{"compound": "AlYC", "space_group": "Cmcm", "method": "HSE06 with spin–orbit coupling", "undoped Seebeck coefficient with scattering by density of states (300 K) [μV/K]": 0, "undoped Seebeck coefficient with scattering by density of states (600 K) [μV/K]": 5, "undoped Seebeck coefficient with scattering by density of states (900 K) [μV/K]": 8}
{"compound": "IrSbP", "space_group": "P21/c", "method": "r²SCAN with spin–orbit coupling", "remark": "The undoped crystal's own electrons and holes change the coefficient by 10 μV/K or more up to 10¹⁸ per cm³ at 900 K, and the second set's often at heavier doping and lower temperature too. Those values hang on the gap, and on giving electrons and holes the same relaxation time. r2SCAN usually makes a gap too narrow. HSE06 gives these bands a gap of 1.39 eV", "undoped Seebeck coefficient with scattering by density of states (600 K) [μV/K]": 727, "undoped Seebeck coefficient with scattering by density of states (900 K) [μV/K]": 468}
{"compound": "Ga2Ag2GeO6", "space_group": "C2/m", "method": "r²SCAN with spin–orbit coupling", "undoped Seebeck coefficient with scattering by density of states (900 K) [μV/K]": -799}
{"compound": "BiBa2O4", "space_group": "P1", "method": "r²SCAN with spin–orbit coupling", "remark": "The undoped crystal's own electrons and holes change the coefficient by 10 μV/K or more up to 10¹⁹ per cm³ at 300 K, up to 10²⁰ at 600 K and up to 10²⁰ at 900 K, and the second set's often at heavier doping and lower temperature too. Those values, of which some even have their sign reversed, hang on the gap, and on giving electrons and holes the same relaxation time. r2SCAN usually makes a gap too narrow. HSE06 gives these bands a gap of 0.59 eV", "undoped Seebeck coefficient with scattering by density of states (300 K) [μV/K]": -162, "undoped Seebeck coefficient with scattering by density of states (600 K) [μV/K]": -90, "undoped Seebeck coefficient with scattering by density of states (900 K) [μV/K]": -75}